N13Nb12 in C2/m; DFT-r2SCAN; magnetic moment 0.00 μB/formula unit
Al2SiTe in I-42d; DFT-r2SCAN; total magnetic moment 0.00 μB per formula unit
AuFe6Pd5 in Immm; DFT-r2SCAN; net moment 20.61 μB/formula unit
AsCs2InTe in Pmna; r²SCAN+rVV10; magnetic moment per formula unit 0.00 μB
CoCu6 in R-3m; BEEF-vdW (remark: another spin order may be lower); net magnetic moment 1.52 μB per formula unit
BaMg3Te in P-6m2; DFT-PBEsol; magnetic moment per formula unit 0.00 μB
NNa2Ni in P-3m1; DFT-r2SCAN; net magnetic moment 0.00 μB/formula unit
Co5NiPdPt5 in Cm; DFT-PBEsol (remark: another spin order may be lower); magnetic moment 12.18 μB/formula unit
Fe2O2(OH)Cl·H2O in P2_1; DFT-PBE; net moment per formula unit 0.00 μB
Cl6NaSnTi in C2/c; r²SCAN+U+rVV10; total magnetic moment per formula unit 0.00 μB
B20 GeRu; r²SCAN+rVV10; total magnetization 0.00 μB per formula unit
GeO56V16Zr7 in R-3; PBE0; magnetic moment per formula unit 0.00 μB
Tl3(CO3)F in P63/m; DFT-r2SCAN; magnetic moment 0.00 μB per formula unit
Nb21S8 in I4/m; DFT-r2SCAN; magnetic moment 0.00 μB per formula unit
Cd2CuO8P2 in P-1; DFT-HSE06 (remark: other calculations of this phase find no net moment); net moment m per formula unit 1.00 Bohr magnetons
F6MgRb2Zn in P4/mmm; DFT-r2SCAN; total magnetization 0.00 μB per formula unit
Ti6InSb in Pm-3; DFT-r2SCAN; magnetic moment 7.0 μB per formula unit
CSiTi2 MAX phase; DFT-PBEsol; magnetic moment per formula unit 0.00 μB
MoTiV in P3m1; DFT-r2SCAN (remark: the magnetic order is undecided); total magnetic moment per formula unit 0.44 μB
SbSc3Te2 in Immm; r²SCAN+rVV10; total spin moment per formula unit 0.00 μB
GaN5S5Cl4 in P1; r²SCAN+D4; total spin moment per formula unit 0.00 μB
ErTl3 in Pm-3m; PBEsol+U; magnetic moment 0.00 μB per formula unit
GeK16Na16O48Te15 in P3; DFT-r2SCAN; net moment 0.00 μB/formula unit
O2RbSm in R-3m; DFT-PBEsol (remark: other calculations of this phase find no net moment); total magnetic moment 5.0 μB/formula unit
merenskyite (palladium ditelluride); DFT-r2SCAN; magnetic moment per formula unit 0.00 μB
Cs4KS5 in Cm; DFT-r2SCAN; magnetic moment 0.00 μB per formula unit
O5PbTi2 in Pmmn; DFT-r2SCAN; magnetic moment 0.00 μB/formula unit
GaNaPRh2 in Cmcm; r²SCAN+rVV10; net moment per formula unit 0.00 μB
Bi15O24Y in Pm; DFT-r2SCAN; total magnetic moment per formula unit 0.00 μB
CoO9V3 in C2/c; DFT-r2SCAN; net moment m per formula unit 0.00 Bohr magnetons
BaCa2Zn3Si3 in P-6m2; DFT-r2SCAN; net magnetic moment 0.00 μB per formula unit
Al2CN2Si in Cmc2_1; DFT-HSE06; total magnetic moment per formula unit 0.00 μB